Ba2VH6 in Fm-3m by r2SCAN → net magnetization 0.00 μB/atom
KLaTi2O6 in #123 by r2SCAN+rVV10 → computed energy gap 2.28 eV
BaLaAu2Sb2 in #164 by PBEsol → mass per unit volume 9.01 g/cm3, D(E_F) 0.47 per eV per atom
WO3 in #129 by PW91 → computed E_g (direct) 0.379 eV; vs experiment: WO3 (P21/c): smallest direct gap 3.5 eV (direct optical gap, photoelectrochemical)